Within HSE06, CuRbO [Cmcm, No. 63] is found to have a net magnetic moment of 0.00 μB per formula unit.
BiCrSrPbSe6 [F-43m, No. 216] was studied in WC (remark: another spin order may be lower), where its total magnetic moment equals 2.67 μB per formula unit.
GaPtGe [P4/nmm, No. 129] was studied in r2SCAN, where its magnetic moment equals 0.00 μB/formula unit.
BaNi2Cu3 [Cmcm] was studied in r2SCAN, where its net moment per formula unit equals 0.00 μB.
orthorhombic CoTe2 [Pnnm, No. 58] was studied in r2SCAN, where its total magnetic moment equals 1.00 μB per formula unit.
PtRb2As2 [Cmcm, No. 63] was studied in r2SCAN, where its magnetic moment equals 0.00 μB/formula unit.
CaAl [Cmcm] was studied in r2SCAN, where its magnetic moment equals 0.00 μB per formula unit.
Co4Pd4Si3Ge [Pm, No. 6] was studied in r2SCAN (remark: another spin order may be lower), where its total spin moment per formula unit equals 4.38 μB.
Within r2SCAN, RuCs4O4 [I4/m, No. 87] (remark: not the ground state) is found to have a total magnetic moment of 2.00 μB/formula unit.
Er2V2O7 [Fd-3m] was studied in HSE06 (remark: 4f moments left out), where its total magnetic moment equals 2.00 μB/formula unit.
Within vdW-DF, InAl2Co6Hf3 [Immm, No. 71] (remark: another spin order may be lower) is found to have a net magnetic moment of 2.97 μB/formula unit.
Ni7MgS16 [R-3, No. 148] was studied in r2SCAN, where its total magnetic moment equals 2.00 μB per formula unit.
Within PBEsol, Zr12BC6N5 [P-3m1, No. 164] is found to have a magnetic moment of 0.00 μB/formula unit.
Within PBEsol, NiMgF4 [Cmmm, No. 65] (remark: other calculations of this phase find no net moment) is found to have a magnetic moment per formula unit of 2.00 μB.
Within r2SCAN, Cr4ZrSn5O15 [Cmm2, No. 35] (remark: another spin order may be lower) is found to have a magnetic moment of 8.08 μB/formula unit.
Within r2SCAN, Mo2CrLi3O6 [C2/m, No. 12] (remark: not the ground state; doubtful) is found to have a total spin moment per formula unit of 1.00 μB.